{"formula": "Sc2SeS", "sg": "P63/mmc", "xc": "PET-OMat-S (machine-learned potential)", "unit-cell volume [Å³]": 153.4, "number of formula units Z": 2}
{"formula": "KPtSi", "sg": "Pnma", "xc": "r2SCAN+rVV10", "unit cell volume [Å³]": 331.7, "number of atoms in the cell": 12}
{"formula": "InSnSe₃", "sg": "P3̄1m", "xc": "HSE06+D3", "volume of the conventional unit cell [Å³]": 282.8, "number of atoms in the cell": 10}
{"formula": "Li₈Mn₃Sn₄O₁₅", "sg": "C2/m", "xc": "r2SCAN+U", "conventional cell volume (Z = 4) [Å³]": 1230, "volume per atom [Å³]": 10.25}
{"formula": "Cd₆ZnS₂Se₅", "sg": "R3m", "xc": "Stillinger-Weber (force field)", "unit cell volume (hexagonal axes) [Å³]": 1096, "number of formula units Z": 3}
{"formula": "AlN", "sg": "F4̄3m", "xc": "r²SCAN", "cell volume (Z = 4) [Å³]": 83.43}
{"formula": "CdAlCl₄", "sg": "P1̄", "xc": "HSE06+D3(BJ)", "volume of the conventional unit cell [Å³]": 321.2, "number of atoms in the cell": 12}
{"formula": "LiScSTe", "sg": "P3m1", "xc": "LDA+SOC", "unit cell volume (4 atoms) [Å³]": 89.64}
{"formula": "C₃Se₈", "sg": "P1̄", "xc": "r2SCAN+D3(BJ)", "conventional cell volume (Z = 2) [Å³]": 521.2}
{"formula": "Zr4IrCu3", "sg": "P4/mmm", "xc": "revPBE", "volume of the conventional unit cell [Å³]": 143.3, "number of formula units Z": 1, "volume per atom [Å³]": 17.91}
{"formula": "CdFeF₅", "sg": "C2/c", "xc": "r2SCAN+U", "unit cell volume (Z = 4) [Å³]": 396.2, "volume per atom [Å³]": 14.15}
{"formula": "CdSnSeO₆", "sg": "P312", "xc": "r²SCAN", "unit-cell volume [Å³]": 109.1, "number of atoms in the cell": 9}
{"formula": "Si3BC3P", "sg": "P3m1", "xc": "r²SCAN", "volume of the unit cell [Å³]": 86.16, "number of formula units Z": 1, "volume per atom [Å³]": 10.77}
{"formula": "NaMgAlF₆", "sg": "P312", "xc": "r²SCAN", "cell volume V [Å³]": 106.2, "number of formula units Z": 1, "volume per atom [Å³]": 11.80}
{"formula": "TiCo₂H₆", "sg": "Immm", "xc": "r²SCAN", "unit cell volume [Å³]": 110.3, "number of formula units Z": 2}
{"formula": "Cr₈Co", "sg": "I4/mmm", "xc": "MEAM (force field)", "unit cell volume [Å³]": 211.4, "number of atoms in the cell": 18, "volume per atom [Å³]": 11.74}
{"formula": "YZr₂Cu", "sg": "P4mm", "xc": "SCAN", "conventional cell volume (4 atoms) [Å³]": 88.58}
{"formula": "BaAlGe", "sg": "P-6m2", "xc": "PBEsol+D3(BJ)", "volume of the conventional unit cell [Å³]": 79.86, "number of atoms in the cell": 3, "volume per atom [Å³]": 26.62}
{"formula": "K2Sc2Bi2O", "sg": "I4/mmm", "xc": "r2SCAN+rVV10", "unit cell volume (14 atoms) [Å³]": 371.6, "volume per atom [Å³]": 26.54}
{"formula": "CrTi2SiC4", "sg": "P3m1", "xc": "GGA-PBEsol", "cell volume V (8 atoms) [Å³]": 92.83, "volume per atom [Å³]": 11.60}
{"formula": "PbCdSSe", "sg": "P6̄m2", "xc": "PBE+D3(BJ)", "unit cell volume (Z = 2) [Å³]": 258.8}
{"formula": "LuPt₂Sb", "sg": "P6₃/mmc", "xc": "GGA-PBE", "volume of the unit cell (Z = 2) [Å³]": 161.8, "volume per atom [Å³]": 20.22}
{"formula": "TiMnPd₁₄", "sg": "P4/mmm", "xc": "r²SCAN", "unit-cell volume [Å³]": 238.1, "number of formula units Z": 1, "volume per atom [Å³]": 14.88}
{"formula": "BaGeO₃", "sg": "Amm2", "xc": "MACE-MPA-0 (machine-learned potential)", "unit cell volume (Z = 2) [Å³]": 148.5, "volume per atom [Å³]": 14.85}